4H-SiC with an amorphous Ga0.6Ti0.4O1.7 overlayer | r²SCAN with hybrid band edges (remark: a learned potential made the glass) | valence-band offset ΔEv (barrier for holes) 2.582 eV
crystalline VAlN2/amorphous ZrO2 | r²SCAN with HSE06 band edges (remark: a learned potential made the glass; doubtful) | hole injection barrier 4.183 eV
W3N on amorphous HfSiO4 | r²SCAN with HSE06 band edges (remark: a learned potential made the glass; doubtful) | hole injection barrier 4.46 eV